First-principles data

compound & space group & functional & result \\
\hline
CoPtS4 & C2/m & r2SCAN+rVV10 & unit cell volume (12 atoms) 196.3 Å³ \\
Ga$_5$As$_2$Sb$_3$ & I$\bar{4}$m2, No. 119 & r2SCAN meta-GGA & unit cell volume 526.3 Å³; number of formula units Z 2 \\